DFT (r2SCAN) gives orthorhombic HfZrSi₂ (space group Pmn2₁) an imaginary part of the interband dielectric function at 3 eV of 15 and an imaginary part of the interband dielectric function at 5 eV of 12.
DFT (r2SCAN) predicts that LaCo2Sb2 (space group P4/nmm) has an imaginary part of the interband dielectric function at 3 eV of 12 and an imaginary part of the interband dielectric function at 5 eV of 9.0.
DFT (r2SCAN) gives tetragonal V₄WMo₄ (space group I4/mmm) an imaginary part of the interband dielectric function at 0.5 eV of 67, an imaginary part of the interband dielectric function at 0.75 eV of 46, an imaginary part of the interband dielectric function at 1 eV of 38, an imaginary part of the interband dielectric function at 1.25 eV of 37, an imaginary part of the interband dielectric function at 1.5 eV of 33 and an imaginary part of the interband dielectric function at 2 eV of 27.
DFT (r2SCAN) gives YAg4Zn2 (space group I4/mmm) an imaginary part of the interband dielectric function at 0.5 eV of 101, an imaginary part of the interband dielectric function at 0.75 eV of 40, an imaginary part of the interband dielectric function at 1 eV of 36, an imaginary part of the interband dielectric function at 1.25 eV of 28, an imaginary part of the interband dielectric function at 1.5 eV of 18 and an imaginary part of the interband dielectric function at 2 eV of 13.
DFT (r2SCAN) predicts that orthorhombic La₂IrPt (space group Amm2) has an imaginary part of the interband dielectric function at 3 eV of 16 and an imaginary part of the interband dielectric function at 5 eV of 8.8.
DFT (r2SCAN) predicts that monoclinic Ag₈Al₃ (space group C2/m) has an imaginary part of the interband dielectric function at 0.5 eV of 53, an imaginary part of the interband dielectric function at 0.75 eV of 24, an imaginary part of the interband dielectric function at 1 eV of 14, an imaginary part of the interband dielectric function at 1.25 eV of 9.4, an imaginary part of the interband dielectric function at 1.5 eV of 9.0 and an imaginary part of the interband dielectric function at 2 eV of 11.
DFT (r2SCAN) gives tetragonal Mg₂ZrAl (space group P4/mmm) an imaginary part of the interband dielectric function at 3 eV of 13 and an imaginary part of the interband dielectric function at 5 eV of 9.3.
DFT (r2SCAN) predicts that inverse Heusler Mn₂NiGa (space group F4̄3m) has an imaginary part of the interband dielectric function at 0.5 eV of 42, an imaginary part of the interband dielectric function at 0.75 eV of 25, an imaginary part of the interband dielectric function at 1 eV of 24, an imaginary part of the interband dielectric function at 1.25 eV of 26, an imaginary part of the interband dielectric function at 1.5 eV of 18 and an imaginary part of the interband dielectric function at 2 eV of 14.
DFT (r2SCAN) gives Sr2LaRh9 (space group R-3m) an imaginary part of the interband dielectric function at 3 eV of 12 and an imaginary part of the interband dielectric function at 5 eV of 7.3.
DFT (r2SCAN) gives monoclinic Zr₅Ni (space group Cm) an imaginary part of the interband dielectric function at 3 eV of 17 and an imaginary part of the interband dielectric function at 5 eV of 8.3.
DFT (r2SCAN) gives Pd6Zn5 (space group Immm) an imaginary part of the interband dielectric function at 3 eV of 10 and an imaginary part of the interband dielectric function at 5 eV of 5.0.
DFT (r2SCAN) predicts that Y4N3S (space group R-3m) has an imaginary part of the interband dielectric function at 3 eV of 1.2 and an imaginary part of the interband dielectric function at 5 eV of 5.0.
DFT (r2SCAN) predicts that orthorhombic LaPdAl₂ (space group Cmcm) has an imaginary part of the interband dielectric function at 3 eV of 9.7 and an imaginary part of the interband dielectric function at 5 eV of 8.3.
DFT (r2SCAN) predicts that LuPa2O6 (space group Immm) has an imaginary part of the interband dielectric function at 3 eV of 0.15 and an imaginary part of the interband dielectric function at 5 eV of 5.4.
DFT (r2SCAN) gives rhombohedral CuInSeS (space group R3m) an imaginary part of the interband dielectric function at 0.5 eV of 5.0, an imaginary part of the interband dielectric function at 0.75 eV of 3.3, an imaginary part of the interband dielectric function at 1 eV of 3.4, an imaginary part of the interband dielectric function at 1.25 eV of 3.7, an imaginary part of the interband dielectric function at 1.5 eV of 4.5 and an imaginary part of the interband dielectric function at 2 eV of 3.8.
DFT (r2SCAN) predicts that orthorhombic BaPdGa (space group Pbcm) has an imaginary part of the interband dielectric function at 3 eV of 9.7 and an imaginary part of the interband dielectric function at 5 eV of 4.9.